Computed values

DFT-r2SCAN predicts that GaO (space group Imm2) has a unit cell volume of 122.3 Å³ and a number of atoms in the cell of 8.
ωB97X predicts that cubic CuBC4N4 (copper(I) tetracyanoborate) (space group P-43m, no. 215) (remark: doubtful: the cell isn't fully relaxed) has a cell volume V of 163.5 Å³ and a number of atoms in the cell of 10.